[r2SCAN] AuCu4Ta (F-43m): volume of the unit cell (Z = 4) = 314.4 Å³, volume per atom = 13.10 Å³
[PBEsol] Co3Cu (Pm-3m): unit-cell volume (Z = 1) = 43.02 Å³
[PET-MAD-S 1.6 (machine-learned potential)] Cs2HfI6 (Fm-3m): cell volume V = 1609 Å³, number of formula units Z = 4
[SevenNet-l3i5 (machine-learned potential)] K2WBr5Cl (I4mm): unit cell volume = 589.5 Å³, number of atoms in the cell = 18
[PET-OMAD-S (machine-learned potential)] beta-NNb2: unit cell volume (9 atoms) = 118.9 Å³
[PBEsol] AgAu2Sn (Cmcm): cell volume = 297.7 Å³, number of formula units Z = 4, volume per atom = 18.61 Å³
[r2SCAN+rVV10] Br8TaTl (P-1): unit cell volume = 309.6 Å³, number of atoms in the cell = 10, volume per atom = 30.96 Å³
[rev-vdW-DF2] SSeTa (P-6m2): unit-cell volume (Z = 2) = 125.0 Å³